First-principles data

DFT (r2SCAN) predicts that IrLaAs2 (space group Cmcm) has an electronic DOS at the Fermi energy of 0.30 per eV per atom.
DFT (r2SCAN) gives Ga4Au4Rb (space group I4/m) an electronic DOS at the Fermi energy of 0.17 per eV per atom.
DFT (r2SCAN) predicts that Sr2Ge (space group P63/mmc) has an electronic DOS at the Fermi energy of 0.042 per eV per atom.
DFT (r2SCAN) gives AlZnPt2 (space group I4/mmm) an electronic DOS at the Fermi energy of 0.20 per eV per atom.
DFT (r2SCAN) predicts that Sr2IrPt3Sn4 (space group P-4m2) has an electronic DOS at the Fermi energy of 0.50 per eV per atom.
DFT (r2SCAN) predicts that Ag5Au2In (space group Pbam) has an electronic DOS at the Fermi energy of 0.25 per eV per atom.
DFT (r2SCAN) predicts that IrNi2Co7 (space group C2/m) has an electronic DOS at the Fermi energy of 0.98 per eV per atom.
DFT (r2SCAN) gives BiGa2Pd8 (space group C2/m) an electronic DOS at the Fermi energy of 0.42 per eV per atom.
DFT (r2SCAN) gives Ag4CaP2 (space group R-3m) an electronic DOS at the Fermi energy of 0.074 per eV per atom.
DFT (r2SCAN) predicts that AuNi2Ti3 (space group P-3m1) has an electronic DOS at the Fermi energy of 0.60 per eV per atom.
DFT (r2SCAN) gives YIr4In (space group F-43m) an electronic DOS at the Fermi energy of 0.96 per eV per atom.
DFT (r2SCAN) predicts that In3La7 (space group Immm) has an electronic DOS at the Fermi energy of 0.99 per eV per atom.
DFT (r2SCAN) predicts that Mg4SrGe2 (space group P42/mnm) has an electronic DOS at the Fermi energy of 0.33 per eV per atom.
DFT (r2SCAN) predicts that La2Pt3Al4Ge (space group P-4m2) has an electronic DOS at the Fermi energy of 0.52 per eV per atom.
DFT (r2SCAN) predicts that AgCu3Sr2Ge4 (space group P-4m2) has an electronic DOS at the Fermi energy of 0.39 per eV per atom.
DFT (r2SCAN) predicts that AlZn2Ta (space group P4/mmm) has an electronic DOS at the Fermi energy of 0.20 per eV per atom.